| Compound | Symmetry | Functional | Mean interband ε2 from 800 to 2500 nm |
|---|---|---|---|
| ScNb2Al4 | #139 | r2SCAN | 31 |
| SrMgTiPt2 | #119 | r2SCAN | 30 |
| Sr2MgZn3Sn4 | #115 | r2SCAN | 13 |
| Pd5CuSb | P4/mmm | r2SCAN | 30 |
| Sc2PtCuGa4 | #38 | r2SCAN | 31 |
| ZrSn | Pnma | r2SCAN | 37 |
| Ca5Ga2Ge5 | #12 | r2SCAN | 23 |
| HfTi2InC | #123 | r2SCAN | 20 |
| Th2OsAg | #11 | r2SCAN | 39 |
| Nd3B2N4 | #71 | r2SCAN | 2.9 |
| Rh3AuGe4 | Pm | r2SCAN | 20 |
| Li4Sm3Ge4 | Immm | r2SCAN | 16 |
| VFe5Al4 | #123 | r2SCAN | 37 |
| Ta5NiRu6 | Immm | r2SCAN | 34 |
| YFe2P2 | I4/mmm | r2SCAN | 30 |
| Sr2PtAlO6 | P-1 | r2SCAN | 0.30 |